crystal & space group & method & result \\
\hline
Na2UPo3 & C2/m & r²SCAN+rVV10 & U-projected spin moment magnitude from a calculation with spin-orbit coupling 2.22 μ_B \\
RuP3O9 & P21/c & r2SCAN & E_VBM − E_VBM(opposite spin) 0.37 eV; CBM offset between the two spin channels 1.59 eV \\